trigonal tungsten chromium aluminum carbide WCr₃Al₂C₂ (P3m1, No. 156) by PBE -> conventional cell volume (8 atoms) 94.29 Å³
tetragonal GeSi₅ (I-4m2, No. 119) by PBEsol -> conventional cell volume (Z = 2) 246.6 Å³
tetragonal Ru₂Ni₂GeSi (P4mm, No. 99) by r²SCAN -> conventional cell volume (6 atoms) 76.05 Å³
orthorhombic intermetallic NiPt₃ (Pmmm, No. 47) by EAM (force field) -> conventional cell volume 55.59 Å³, number of atoms in the cell 4, volume per atom 13.90 Å³
hexagonal intermetallic LaY₂In₆ (P6/mmm, No. 191) by r²SCAN -> conventional cell volume (9 atoms) 235.6 Å³
tetragonal UAsSe (P4/nmm, No. 129) by optB86b-vdW -> conventional cell volume (Z = 2) 130.4 Å³, volume per atom 21.73 Å³
CuTe2S (Cm) by r²SCAN+SOC -> conventional cell volume 197.7 Å³, number of atoms in the cell 8
trigonal Ga₂PAs (P3m1, No. 156) by WC -> conventional cell volume 87.04 Å³, number of formula units Z 1
orthorhombic zirconium niobium carbide ZrNb₃C₄ (Pmmm, No. 47) by HSEsol -> conventional cell volume (Z = 1) 90.27 Å³
cubic K (Fm-3m, No. 225) by PBEsol -> conventional cell volume (4 atoms) 283.7 Å³
trigonal PtSeTe (P3m1, No. 156) by LDA -> conventional cell volume 64.13 Å³, number of formula units Z 1
orthorhombic tantalum niobium nickel silicide TaNbNi₂Si₂ (Pmn2₁, No. 31) by HSE06 -> conventional cell volume 159.1 Å³, number of formula units Z 2
monoclinic Ag₃CuTeS (P2₁, No. 4) by HSE06+D3 -> conventional cell volume (12 atoms) 229.3 Å³
tetragonal ordered Sr₂Sb₀.₅As₀.₅ (P4/mmm, No. 123) by HSE06 -> conventional cell volume (6 atoms) 222.3 Å³, volume per atom 37.04 Å³
orthorhombic HfPbGe₂O₈ (Cmmm, No. 65) by PBEsol -> conventional cell volume 271.3 Å³, number of formula units Z 2
Ca8PbCu7F32 (P1) by r²SCAN+U -> conventional cell volume 621.1 Å³, number of atoms in the cell 48, volume per atom 12.94 Å³